compound & space group & method & real dielectric function ε1(633 nm) & ε2 at 633 nm \\
\hline
AuNi3Si6 & R-3m & r2SCAN & 6.9 & 20 \\
Ru2Rh2Pt & P-3m1 & r2SCAN & -26 & 44 \\
Ti3ScSb2 & I4mm & r2SCAN & 0.15 & 14 \\
ZnBaGe & P63/mmc & r2SCAN & -0.62 & 14 \\
Ta2Ti4Si3C3 & C2/c & r2SCAN & 2.6 & 16 \\
In2Cu4MnSc & P4/mmm & r2SCAN & -5.1 & 14 \\
ordered In1.5Ga4.5Sn & Immm & r2SCAN & -43 & 30 \\
GaCrRh2 & Fm-3m & r2SCAN & -1.7 & 31 \\
Sc4TaIr5 & P4/mmm & r2SCAN & -6.0 & 14 \\
PtCr2MoN & P4/mmm & r2SCAN & -1.2 & 21 \\
Zn4Cu & I4/m & r2SCAN & -27 & 24 \\
AlGa2Ni4Sc & R-3m & r2SCAN & -0.42 & 15 \\
Ni2Ta4C & Fd-3m & r2SCAN & 7.4 & 24 \\
Au3Pd3Hf2 & R32 & r2SCAN & 17 & 29 \\
Hf3CaN4 & P63/mmc & r2SCAN & -8.3 & 3.6 \\
Pd8Si2As & C2/m & r2SCAN & -0.88 & 18 \\
SnAu & Cmcm & r2SCAN & -25 & 13 \\
Mg9La2Ba & R-3m & r2SCAN & -12 & 17 \\
Sc5CAs2 & Pbam & r2SCAN & 3.4 & 8.7 \\
Al3CuTi2 & R-3m & r2SCAN & -0.41 & 20 \\
ZrVIr & Imma & r2SCAN & 3.6 & 31 \\
PtIrLa & Imma & r2SCAN & -6.7 & 28 \\
AlZn2IrSc4 & R-3m & r2SCAN & 0.46 & 21 \\
ZnAu2AgSc4 & R-3m & r2SCAN & -1.0 & 7.6 \\